First-principles data

β-cristobalite-type GeO2 (space group I-42d) | hybrid DFT (HSE06) | calculated direct band gap: 6.00 eV | crystal density: 3.50 g/cc | energy above the convex hull of competing phases: 10 meV per atom; vs lab value: GeO2 (amorphous, vitreous): density = 3.637 g/cm³ (298 K); GeO2 (rutile, P42/mnm): band gap = 4.6 eV
PdCo2(10-10) surface (space group P-62m), 11.7 Å thick | DFT (r2SCAN) | magnetic moment per atom: 1.43 μB/atom